When Sr2CuO2F2 in I4/mmm (at 300 K) is calculated with r2SCAN meta-GGA, the frequency at 50% cumulative lattice thermal conductivity is 78 cm⁻¹ and the frequency at 90% cumulative lattice thermal conductivity is 258 cm⁻¹. When Ag2InAlSe4 in I-4 is calculated with HSE06+SOC, the σ/τ at zero doping and T = 900 K is 0.00037 ×10¹⁸ per Ω m s. We ran EAM (force field) on ZrTa7 in P4/mmm and found that its c44 is 78.06 GPa, its Poisson's ratio from the Hill-averaged bulk and shear moduli is 0.342, its longitudinal sound velocity vl (polycrystalline) is 4.226 km s⁻¹, its shear sound speed (polycrystalline) is 2.073 km s⁻¹ and its elastic-constant Debye temperature TD is 261.9 K. When Cu3HfO4 in C2/m, monoclinic is calculated with r2SCAN meta-GGA, the modulus of rigidity (G) is 29 GPa and the Young's modulus of elasticity is 80 GPa. We ran r2SCAN+rVV10 on HgCd2Se2S in Cmc21, orthorhombic and found that its formation energy relative to the convex hull is 29 meV/atom, its cohesion energy is 2.54 eV per atom, its mass density is 6.21 g/cc and its formation energy with SOC is -0.562 eV per atom. When NiCuSi in P21/m is calculated with r2SCAN meta-GGA, the density of states at the Fermi energy is 0.37 per eV per atom. When K2BiAlTe4 in I-42m, tetragonal is calculated with r2SCAN+rVV10, the calculated band gap is 0.95 eV. When AgInW2O8 in P2/c, monoclinic is calculated with r2SCAN meta-GGA, the formation energy relative to the convex hull is 0.0 meV/atom, the cohesion energy is 5.64 eV per atom, the mass density is 7.89 g/cc and the formation energy with SOC is -1.969 eV per atom.